DFT results

According to HSE06 + spin-orbit coupling, holes in Cs3CdCl5 in I4/mcm (remark: The holes are so heavy that they may hop rather than move in bands, which the calculation assumes) has a highest power factor over relaxation time (300 K) of 14 ×10¹⁰ W/(m K² s), a highest power factor over relaxation time (600 K) of 13 ×10¹⁰ W/(m K² s) and a highest power factor over relaxation time (900 K) of 11 ×10¹⁰ W/(m K² s).